First-principles data

| crystal | space group | system | functional | result |
|---|---|---|---|---|
| BaSi4O9 | C2 | on the lattice of PbSi4O9 | MACE-MPA-0 (machine-learned potential) | polycrystalline shear modulus in the Voigt-Reuss-Hill approximation 53.95 GPa; polycrystalline Young's modulus (Hill) 145.6 GPa; Poisson's ratio (Hill) 0.349; longitudinal wave velocity of the polycrystalline aggregate 7.559 km s⁻¹; polycrystalline transverse sound velocity 3.640 km s⁻¹; θ_D^el 540.2 K |
| Mg2ZnO3 | P2/m, monoclinic | - | SevenNet-l3i5+D3(BJ) (machine-learned potential) | polycrystalline shear modulus in the Voigt-Reuss-Hill approximation 91.87 GPa; polycrystalline Young's modulus (Hill) 231.6 GPa; Poisson's ratio (Hill) 0.260; longitudinal wave velocity of the polycrystalline aggregate 7.767 km s⁻¹; polycrystalline transverse sound velocity 4.422 km s⁻¹; θ_D^el 689.9 K |
| SrMg2Ag | Cmcm, orthorhombic | - | PET-OMat-S (machine-learned potential) | polycrystalline shear modulus in the Voigt-Reuss-Hill approximation 12.49 GPa; polycrystalline Young's modulus (Hill) 32.78 GPa; Poisson's ratio (Hill) 0.313; longitudinal wave velocity of the polycrystalline aggregate 3.524 km s⁻¹; polycrystalline transverse sound velocity 1.840 km s⁻¹; θ_D^el 203.1 K |
| TaMo7 | I4/mmm, tetragonal | - | EAM (force field) | polycrystalline shear modulus in the Voigt-Reuss-Hill approximation 116.6 GPa; polycrystalline Young's modulus (Hill) 304.1 GPa; elastic constant C11 412.6 GPa; elastic constant C12 191.4 GPa; elastic constant C13 174.2 GPa; elastic constant C33 422.9 GPa |
| Li2LaAlTe4 | P2/m, monoclinic | - | PBEsol | polycrystalline shear modulus in the Voigt-Reuss-Hill approximation 20.55 GPa; polycrystalline Young's modulus (Hill) 51.68 GPa; Poisson's ratio (Hill) 0.258; longitudinal wave velocity of the polycrystalline aggregate 3.452 km s⁻¹; polycrystalline transverse sound velocity 1.972 km s⁻¹; θ_D^el 217.2 K |
| HfSc3Ti4P4 | I4mm | - | MACE-MPA-0 (machine-learned potential) | polycrystalline shear modulus in the Voigt-Reuss-Hill approximation 80.43 GPa; polycrystalline Young's modulus (Hill) 202.6 GPa; ω_max(Γ) of the simulation cell 349.6 1/cm; ΔE_mix vs. P4/nmm ScTiP and P4/nmm HfTiP 3.975 meV per atom; Poisson's ratio (Hill) 0.259; longitudinal wave velocity of the polycrystalline aggregate 6.801 km s⁻¹ |
| ZnNi2In | P4/mmm | - | SevenNet-0 (machine-learned potential) | polycrystalline shear modulus in the Voigt-Reuss-Hill approximation 27.62 GPa; polycrystalline Young's modulus (Hill) 77.73 GPa; Poisson's ratio (Hill) 0.407; longitudinal wave velocity of the polycrystalline aggregate 4.457 km s⁻¹; polycrystalline transverse sound velocity 1.762 km s⁻¹; θ_D^el 247.3 K |
| LiCu2TaSe3S | Cm | - | PBEsol | polycrystalline shear modulus in the Voigt-Reuss-Hill approximation 12.94 GPa; polycrystalline Young's modulus (Hill) 32.75 GPa; ω_max(Γ) of the simulation cell 417.0 1/cm; ΔE_mix vs. P-42m LiCu2TaSe4 and P-42m LiCu2TaS4 -2.521 meV per atom; Poisson's ratio (Hill) 0.266; longitudinal wave velocity of the polycrystalline aggregate 2.815 km s⁻¹ |
| Si2CSn | Fmm2, orthorhombic | - | BEEF-vdW | polycrystalline shear modulus in the Voigt-Reuss-Hill approximation 55.09 GPa; polycrystalline Young's modulus (Hill) 137.4 GPa; Poisson's ratio (Hill) 0.247; longitudinal wave velocity of the polycrystalline aggregate 6.352 km s⁻¹; polycrystalline transverse sound velocity 3.683 km s⁻¹; θ_D^el 455.2 K |
| Ti2CuIn | P4/mmm, tetragonal | - | SevenNet-l3i5 (machine-learned potential) | polycrystalline shear modulus in the Voigt-Reuss-Hill approximation 36.18 GPa; polycrystalline Young's modulus (Hill) 97.67 GPa; elastic constant C11 130.6 GPa; elastic constant C12 91.60 GPa; elastic constant C13 96.97 GPa; elastic constant C33 147.1 GPa |
| Mg3HgSSe3 | Pm, monoclinic | - | PBEsol | polycrystalline shear modulus in the Voigt-Reuss-Hill approximation 14.71 GPa; polycrystalline Young's modulus (Hill) 40.23 GPa; Poisson's ratio (Hill) 0.367; longitudinal wave velocity of the polycrystalline aggregate 4.012 km s⁻¹; polycrystalline transverse sound velocity 1.839 km s⁻¹; θ_D^el 208.6 K |
| MgZn3TeS2Se | Amm2, orthorhombic | - | SevenNet-l3i5 (machine-learned potential) | polycrystalline shear modulus in the Voigt-Reuss-Hill approximation 18.68 GPa; polycrystalline Young's modulus (Hill) 50.14 GPa; ω_max(Γ) of the simulation cell 349.9 1/cm; ΔE_mix vs. Amm2 MgZn3S3Se and Amm2 MgZn3Te3Se 56.17 meV per atom; Poisson's ratio (Hill) 0.342; longitudinal wave velocity of the polycrystalline aggregate 4.293 km s⁻¹ |
| Ag4ZrTe4 | I-42m, tetragonal | - | PET-OMat-S (machine-learned potential) | polycrystalline shear modulus in the Voigt-Reuss-Hill approximation 14.03 GPa; polycrystalline Young's modulus (Hill) 36.93 GPa; elastic constant C11 48.99 GPa; elastic constant C12 23.30 GPa; elastic constant C13 26.81 GPa; elastic constant C33 50.27 GPa |
| Y2Cu2GeSn | P-6m2, hexagonal | - | SevenNet-l3i5 (machine-learned potential) | polycrystalline shear modulus in the Voigt-Reuss-Hill approximation 36.63 GPa; polycrystalline Young's modulus (Hill) 95.11 GPa; elastic constant C11 155.8 GPa; elastic constant C12 71.53 GPa; elastic constant C13 57.42 GPa; elastic constant C33 77.92 GPa |
| Sn3Pb5O8 | I4mm, tetragonal | - | SevenNet-l3i5 (machine-learned potential) | polycrystalline shear modulus in the Voigt-Reuss-Hill approximation 12.99 GPa; polycrystalline Young's modulus (Hill) 33.36 GPa; elastic constant C11 60.56 GPa; elastic constant C12 55.75 GPa; elastic constant C13 8.85 GPa; elastic constant C33 21.91 GPa |
| CS2 | P42/mnm | - | r2SCAN+D3(BJ) | polycrystalline shear modulus in the Voigt-Reuss-Hill approximation 2.10 GPa; polycrystalline Young's modulus (Hill) 5.61 GPa; elastic constant C11 6.42 GPa; elastic constant C12 5.33 GPa; elastic constant C13 5.03 GPa |
| Nb5C4N | R-3m, rhombohedral | - | PET-OMat-S (machine-learned potential) | polycrystalline shear modulus in the Voigt-Reuss-Hill approximation 146.8 GPa; polycrystalline Young's modulus (Hill) 374.8 GPa; elastic constant C11 469.3 GPa; elastic constant C12 169.6 GPa; elastic constant C13 198.5 GPa; elastic constant C33 445.4 GPa |
| K2PdF3Cl | Amm2, orthorhombic | - | PBEsol | polycrystalline shear modulus in the Voigt-Reuss-Hill approximation 11.07 GPa; polycrystalline Young's modulus (Hill) 28.18 GPa; Poisson's ratio (Hill) 0.273; longitudinal wave velocity of the polycrystalline aggregate 3.261 km s⁻¹; polycrystalline transverse sound velocity 1.821 km s⁻¹ |
| BaAu2Sn2 | P21/m, monoclinic | - | PBEsol | polycrystalline shear modulus in the Voigt-Reuss-Hill approximation 22.25 GPa; polycrystalline Young's modulus (Hill) 60.35 GPa; Poisson's ratio (Hill) 0.356; longitudinal wave velocity of the polycrystalline aggregate 3.156 km s⁻¹; polycrystalline transverse sound velocity 1.492 km s⁻¹; θ_D^el 169.7 K |
| Tl2In3P3S3 | Pm, monoclinic | - | PBEsol | polycrystalline shear modulus in the Voigt-Reuss-Hill approximation 12.85 GPa; polycrystalline Young's modulus (Hill) 34.20 GPa; ω_max(Γ) of the simulation cell 345.0 1/cm; ΔE_mix vs. Pmm2 In5P3S3 and Pmm2 Tl5P3S3 6.276 meV per atom; Poisson's ratio (Hill) 0.331; longitudinal wave velocity of the polycrystalline aggregate 3.098 km s⁻¹ |
| Ba2Sb | Fm-3m, cubic | - | PET-OMAD-S (machine-learned potential) | polycrystalline shear modulus in the Voigt-Reuss-Hill approximation 10.20 GPa; polycrystalline Young's modulus (Hill) 27.16 GPa; elastic constant C11 40.43 GPa; elastic constant C12 20.00 GPa; elastic constant C44 10.19 GPa; Poisson's ratio (Hill) 0.331 |
| In2SnS | I-42d, tetragonal | - | PET-OMAD-S (machine-learned potential) | polycrystalline shear modulus in the Voigt-Reuss-Hill approximation 14.22 GPa; polycrystalline Young's modulus (Hill) 38.39 GPa; elastic constant C11 52.80 GPa; elastic constant C12 37.94 GPa; elastic constant C13 36.26 GPa; elastic constant C33 55.58 GPa |
| Ta4Ru5Co | C2/m, monoclinic | - | PET-OMat-S (machine-learned potential) | polycrystalline shear modulus in the Voigt-Reuss-Hill approximation 102.7 GPa; polycrystalline Young's modulus (Hill) 270.8 GPa; ω_max(Γ) of the simulation cell 229.8 1/cm; Poisson's ratio (Hill) 0.318; longitudinal wave velocity of the polycrystalline aggregate 5.245 km s⁻¹; polycrystalline transverse sound velocity 2.708 km s⁻¹ |
| BeZnS2 | Pmn21, orthorhombic | - | PBEsol | polycrystalline shear modulus in the Voigt-Reuss-Hill approximation 46.99 GPa; polycrystalline Young's modulus (Hill) 119.4 GPa; total-energy difference E − E_I-42d 12.16 meV per atom; Poisson's ratio (Hill) 0.270; longitudinal wave velocity of the polycrystalline aggregate 6.552 km s⁻¹ |